DFT results

PBEsol predicts that Sn3Pb4SeTe6 (C2/m) has a unit cell volume of 889.1 Å³ and a number of formula units Z of 2.
r²SCAN+D4 predicts that POFCl2 (P21/c) has a volume of the unit cell of 424.6 Å³ and a number of formula units Z of 4.
PBE predicts that InGaAl2O6 (R3) has a volume of the unit cell (hexagonal axes) of 303.4 Å³ and a number of formula units Z of 3.
HISS gives ScTaCo4Ga2 (P-6m2) (remark: doubtful) a unit cell volume of 122.1 Å³ and a number of formula units Z of 1.
PW91 predicts that CaAg3 (I4/mmm) (remark: doubtful: it relaxed to a cell whose proportions differ from the given one's by over 8%) has a volume of the conventional unit cell (Z = 2) of 165.2 Å³.
PBEsol predicts that CsZnP (P63/mmc) has a unit cell volume of 163.3 Å³ and a number of atoms in the cell of 6.
HSE06 predicts that TiZnMg2 (P4/mmm) has a unit cell volume of 71.92 Å³ and a number of formula units Z of 1.
r²SCANh predicts that SiC (P21) has a unit cell volume (56 atoms) of 581.3 Å³ and a volume per atom of 10.38 Å³.
r²SCAN gives LiRh4Al3 (I4/mmm) a cell volume V of 206.2 Å³ and a number of formula units Z of 2.
PBEsol predicts that Ta2CoIrGe2 (Pmc21) has a cell volume V of 173.5 Å³ and a number of atoms in the cell of 12.
r²SCAN predicts that CoFe3Ni8 (Fmmm) has a unit cell volume of 521.4 Å³, a number of atoms in the cell of 48 and a volume per atom of 10.86 Å³.
LDA gives Sr2Si3Al (P-6m2) a conventional cell volume (6 atoms) of 135.3 Å³.